Simulation summary

1. Hg8S6TeSe (Cm): PET-MAD-S 1.6 (machine-learned potential) formation energy -0.21 eV per atom
2. La2YCu2Ga2 (R-3m): DFT (r2SCAN) unscreened plasma energy of free electrons 3.38 eV, least unscreened plasma energy over polarisations 3.19 eV, lowest plasmon 12.11 eV, plasmonic quality −ε1/ε2 at 633 nm 0.39, sunlight absorbed by an opaque piece 38 %, daylight through a 10 nm film 24 %
3. V-Re compound V3Re (No. 65): optB88-vdW calculated band gap 0.00 eV; vs experiment: V3Re (A15, Pm-3n): band gap 0 eV (a metal, no gap)
4. C8H8I4 (No. 14), lattice parameters set to C8H8Br4 values: r2SCAN+rVV10+SOC calculated smallest direct gap 2.554 eV
5. titanium iridium nitride Ti6IrN (No. 2): DFT (r2SCAN) calculated band gap 0.00 eV
6. NiRh4Pt4 (I4/mmm): DFT (r2SCAN) sizes of spin moments (with spin-orbit coupling, Ni) 1.09 μB, sizes of spin moments (with spin-orbit coupling, Rh) 0.68 μB, sizes of spin moments (with spin-orbit coupling, Pt) 0.32 μB, net spin moment (with spin-orbit coupling) 4.88 μB per formula unit
7. thallium gadolinium sulfide TlGdS2 (No. 166): r2SCAN+rVV10 sizes of spin moments (with spin-orbit coupling, Gd) 6.94 μB
8. BaZrGe2O7 (C2): DFT (r2SCAN) (remark: signs depend on the cell's orientation) piezoelectric strain coefficient (d34) -0.5 pC/N, piezoelectric strain coefficient (d36) -6.4 pC/N
9. Ba-Mg-In compound Ba5MgIn4 (No. 123): DFT (r2SCAN) nearest neighbours (Ba–In) 3.66 Å, nearest neighbours (Ba–Mg) 3.83 Å
10. Sc2AuSe (R-3m): DFT (r2SCAN) mean interband ε2 from 800 to 2500 nm 22
11. InGaSbBi (No. 24): DFT (r2SCAN) volume 33.6 Å³ per atom
12. cesium nickel iodide Cs2NiI4 (No. 65): r2SCAN+U+rVV10 shifted to the HSE06 gap calculated onset above band gap 0.12 eV, onset of direct absorption at 10 per μm 2.34 eV, direct absorption at 589 nm 0.00 per μm, efficiency of an ideal solar cell 0.5 μm thick by direct absorption 16.1 %
13. rubidium tungsten fluoride RbWF6 (No. 2): r2SCAN+U Curie Weiss temperature -0.31 K
14. Hf-Cr compound Hf5Cr (No. 65): SevenNet-0 (machine-learned potential) (remark: doubtful: it relaxed to a cell whose proportions differ from the given one's by over 8%) formation energy 0.05 eV per atom
15. GeSb2 (No. 164), (10-10) slab: r2SCAN+rVV10 work function 4.76 eV
16. Ca2La3Rh2 (C2/m): DFT (r2SCAN) field gradient Vzz (Ca) 2.75 ×10²¹ V/m², field gradient's asymmetry (Ca) 0.37, quadrupole coupling size (Ca) 2.71 MHz, highest NQR line (Ca) 0.573 MHz, field gradient Vzz (Rh) -4.19 ×10²¹ V/m², field gradient's asymmetry (Rh) 0.21
17. Mg2FeSbO6 (No. 11): r2SCAN+U bulk modulus 179 GPa
18. C4H12F6N10Si (P-1): r2SCAN+rVV10 mean Bader charge (Si) 3.41 e, mean Bader charge (C) 1.74 e, mean Bader charge (N) -1.14 e, mean Bader charge (H) 0.52 e, mean Bader charge (F) -0.87 e
19. Y-Zn compound Y8Zn (No. 139): DFT (r2SCAN) magnetic moment 0.00 μB per atom
20. wurtzite GaSb (No. 186), Sb-site O (O(Sb)): r2SCAN+rVV10 with HSE06 band edges (remark: further charges may be stable) zero phonon line (electron capture at charge +1) 0.52 eV, relaxation energy (electron capture at charge +1) 0.21 eV, mean phonon energy (electron capture at charge +1) 10 meV, lower bound on the Huang Rhys factor (electron capture at charge +1) 20.5, classical barrier to nonradiative capture (electron capture at charge +1) 0.11 eV, emission peak if radiative (electron capture at charge +1) 0.31 eV
21. ZnMn2GeO6 (No. 146): r2SCAN+U bulk over shear modulus 2.64, longitudinal sound speed 6.92 km/s, transverse sound speed 3.47 km/s, mean sound speed 3.89 km/s, Debye temperature 535 K, minimum lattice thermal conductivity 1.6 W/(m K)
22. Ba-Ir-Ga compound BaIrGa3 (No. 221): DFT (r2SCAN) interband ε2 (3 eV) 19, interband ε2 (5 eV) 8.3
23. Cu-Al compound Cu3Al (No. 123): DFT (r2SCAN) colour CIELAB (L*) 74, colour CIELAB (a*) 31, colour CIELAB (b*) -3, colour CIELAB (C*) 31
24. In0.0625Al0.6875Ga0.25N/Ga0.9375Al0.0625N heterojunction, pseudomorphic on GaN(0001): HSE06 with spin–orbit coupling (remark: this method failed a lab check: barrier for holes) hole barrier from the first layer into the second -0.336 eV